Computed values

According to PBEsol, Ba₃Au (Immm) has a cell volume V of 403.4 Å³, a number of atoms in the cell of 8 and a volume per atom of 50.42 Å³.
According to PBEsol, Ti2LiSn (Cmmm) has a cell volume V (Z = 2) of 134.0 Å³.
At the r2SCAN level, YAsO3 (P21/m) shows a cell volume V of 125.6 Å³ and a number of formula units Z of 2.
According to PBEsol, TaP (I41md) has a cell volume V (Z = 4) of 123.8 Å³.
According to optB88-vdW, Sr₂Cu₂GaGe₃ (Amm2) has a cell volume V of 350.4 Å³ and a number of formula units Z of 2.
According to OFR2, AuSbO₂ (P2₁/m) has a cell volume V of 126.1 Å³ and a number of formula units Z of 2.
At the MACE-MPA-0 (machine-learned potential) level, ordered InP₀.₅Sb₀.₅ (I4̄2d) shows a cell volume V (16 atoms) of 491.9 Å³.
According to HSE06, NaVN₂ (Fd3̄m) has a cell volume V (Z = 8) of 537.7 Å³ and a volume per atom of 16.80 Å³.
According to PBEsol, ordered Al₀.₂₅Ga₀.₇₅N (P1) (remark: doubtful: it relaxed to a cell whose proportions differ from the given one's by over 8%) has a cell volume V of 89.10 Å³, a number of atoms in the cell of 8 and a volume per atom of 11.14 Å³.
At the SevenNet-0 (machine-learned potential) level, BaLaNO (Pca2₁) (remark: doubtful: it relaxed to a cell whose proportions differ from the given one's by over 8%) shows a cell volume V of 378.1 Å³, a number of atoms in the cell of 16 and a volume per atom of 23.63 Å³.
At the PET-MAD-S 1.6 (machine-learned potential) level, CsPb₄As₃ (P4/mmm) (remark: doubtful: it relaxed to a cell whose proportions differ from the given one's by over 8%) shows a cell volume V of 278.7 Å³, a number of atoms in the cell of 8 and a volume per atom of 34.83 Å³.
At the r2SCANh level, BaTi4O9 (Pmmn) shows a cell volume V of 346.1 Å³ and a number of atoms in the cell of 28.